{"formula": "La4Y3AlO12", "sg": "#2", "xc": "MACE-MPA-0 (machine-learned potential)", "volume of the unit cell [Å³]": 290.3, "number of atoms in the cell": 20}
{"formula": "Ge5Si10C", "sg": "P3m1", "xc": "PBEsol", "unit cell volume [Å³]": 316.0, "number of atoms in the cell": 16, "volume per atom [Å³]": 19.75}
{"formula": "YAl2Sn", "sg": "#123", "xc": "r²SCAN", "cell volume [Å³]": 85.36, "number of atoms in the cell": 4}
{"formula": "Cs4STe", "sg": "R-3m", "xc": "PBEsol", "unit cell volume (hexagonal axes) [Å³]": 893.9, "number of atoms in the cell": 18}
{"formula": "Cd2Mg4S5Se", "sg": "#156", "xc": "PET-OMat-S (machine-learned potential)", "cell volume V [Å³]": 296.4, "number of atoms in the cell": 12}
{"formula": "cubic calcium titanate", "sg": "#221", "xc": "BEEF-vdW", "unit-cell volume (Z = 1) [Å³]": 59.10}
{"formula": "Au3Pd", "sg": "#59", "xc": "PET-MAD-S 1.6 (machine-learned potential)", "volume of the conventional unit cell (8 atoms) [Å³]": 137.0}
{"formula": "Mo3Si5C8", "sg": "P3m1", "xc": "LDA", "unit cell volume [Å³]": 175.8, "number of formula units Z": 1}